CCl6CsLa3 (C2/m) by DFT (r2SCAN) -> r2SCAN gap without SOC 0.35 eV
laurionite (ClHOPb) by DFT (r2SCAN) -> r2SCAN gap without SOC 3.85 eV
ordered Sr0.75Ca0.25Se (Cmmm) by DFT (r2SCAN) -> r2SCAN gap without SOC 2.59 eV
H6Na2RbRh (P-3m1) by DFT (r2SCAN) -> r2SCAN gap without SOC 2.73 eV
O12ThV4 (I41/acd) by DFT (r2SCAN) -> r2SCAN gap without SOC 3.12 eV
matlockite-type CaClF by DFT (r2SCAN) -> r2SCAN gap without SOC 6.28 eV
O3PdSr (Cmcm) by DFT (r2SCAN) -> r2SCAN gap without SOC 0.86 eV
C14H14CdCl2N2O (P-1) by DFT (r2SCAN) -> r2SCAN gap without SOC 2.10 eV
Si (C2/m) by DFT (r2SCAN) -> r2SCAN gap without SOC 0.42 eV; vs measured: Si (Fd-3m): band gap 1.09 eV (300 K, thermal gap)
Br4PdRb2 (P4/mmm) by DFT (r2SCAN) -> r2SCAN gap without SOC 1.53 eV
ordered Rb0.5K0.5MgAs (P4mm) by DFT (r2SCAN) -> r2SCAN gap without SOC 1.74 eV
Ag2BeGeSe4 (I-4) by DFT (r2SCAN) -> r2SCAN gap without SOC 1.13 eV
B8CaH4O15 (P21) by DFT (r2SCAN) -> r2SCAN gap without SOC 6.10 eV
F6MgRbRh (Imma) by DFT (r2SCAN) -> r2SCAN gap without SOC 1.87 eV
TlAcUO6 (P-31c) by DFT (r2SCAN) -> r2SCAN gap without SOC 2.27 eV
C14H15N5O4 (P-1) by DFT (r2SCAN) -> r2SCAN gap without SOC 1.23 eV
LiPSe4Zn (I-4) by DFT (r2SCAN) -> r2SCAN gap without SOC 1.99 eV
O4Sb2Sr (C2/m) by DFT (r2SCAN) -> r2SCAN gap without SOC 3.33 eV
ordered Cs0.25Na0.75I (Cmmm) by DFT (r2SCAN) -> r2SCAN gap without SOC 4.02 eV
As4SnTe7 (P-3m1) by DFT (r2SCAN) -> r2SCAN gap without SOC 0.27 eV
C4H8F2O6Pb2S2 (C2/c) by DFT (r2SCAN) -> r2SCAN gap without SOC 5.04 eV
Ca3Rh2Ge3O12 (Ia-3d) by DFT (r2SCAN) -> r2SCAN gap without SOC 2.13 eV
C16H14Cl2N4OZn (P-1) by DFT (r2SCAN) -> r2SCAN gap without SOC 3.65 eV
C11H6N2O (P21/c) by DFT (r2SCAN) -> r2SCAN gap without SOC 2.97 eV